First-principles data

A two-dimensional (2D) nanosheet of C2 Co1 N2 S2 in #12 (thickness 1 layer) was studied in r²SCAN+rVV10, where its cleavage energy equals 0.3 J/m².

Mn1 O3 Tc1 in #62 was studied in r²SCAN+U+rVV10, where its volume equals 11 Å³ per atom.

Within PBE, Gd3SbO3 in C2/m is found to have a calculated band gap of 0.3 eV.

L12 AuAg<sub>3</sub> was studied in PBEsol (remark: doubtful), where its mean Fermi velocity equals 10.72 10⁵ m/s.